Calculated properties

According to r²SCAN, AuIn3O6 [P-1] (at 600 K) has a lattice thermal conductivity of 3.8 W m⁻¹ K⁻¹, a lattice contribution to thermal conductivity in the isotopically pure limit of 3.8 W m⁻¹ K⁻¹, a lattice thermal conductivity at a grain size of 100 nm of 2.9 W m⁻¹ K⁻¹, a lattice heat diffusivity of 1.2 mm²/s, an isochoric heat capacity Cv of 3.14 MJ/(m³ K) and a heat-capacity-weighted anharmonic phonon linewidth as a percentage of frequency of 5.3.
According to r²SCAN, Sc2ZrSnC [P4/mmm] has a shear modulus of 86.4 GPa, a Young's modulus of 209 GPa, a Poisson's ratio σ of 0.21, a density of 5.57 g/cm3, a bulk modulus B of 119 GPa and a universal anisotropy index (5G_V/GR + KV/KR − 6) of 0.08.